GGA-PBEsol predicts that NiAgIn4 (I422, No. 97) has a unit cell volume of 237.4 Å³ and a number of atoms in the cell of 12.
DFT-LDA gives Mg4IrPdGe2 (P-6m2) a unit cell volume of 136.3 Å³, a number of formula units Z of 1 and a volume per atom of 17.04 Å³.